Simulation summary

ReLaCaH6 (space group F-43m), temperature: 300, bands: hse06, carriers: holes, doping: 19
functional: AMSET without the carriers' screening of phonons (r²SCAN's bands fitted to HSE06's, with spin-orbit coupling)
Seebeck coefficient calculated with AMSET at 300 K and a hole concentration of 10¹⁹ cm⁻³: 394 μV K⁻¹
maximum p-type power factor at 300 K from AMSET: 1.9 μW/(cm K²)
figure of merit zT at 300 K and optimal hole doping, using an assumed value of κl: 0.05

MgIBr (space group R3m)
functional: AMSET in r²SCAN with spin-orbit coupling
Seebeck coefficient calculated with AMSET at 300 K and a hole concentration of 10¹⁹ cm⁻³: 343 μV K⁻¹

cotunnite (PbCl2) (space group Pnma), temperature: 300, carriers: holes, doping: 19
functional: AMSET in r²SCAN with spin-orbit coupling
Seebeck coefficient calculated with AMSET at 300 K and a hole concentration of 10¹⁹ cm⁻³: 459 μV K⁻¹

AlZn2CuS4 (space group I-4), temperature: 300, bands: hse06, carriers: holes, doping: 19
functional: AMSET (r²SCAN's bands fitted to HSE06's, with spin-orbit coupling)
Seebeck coefficient calculated with AMSET at 300 K and a hole concentration of 10¹⁹ cm⁻³: 380 μV K⁻¹
maximum p-type power factor at 300 K from AMSET: 20.1 μW/(cm K²)
figure of merit zT at 300 K and optimal hole doping, using an assumed value of κl: 0.40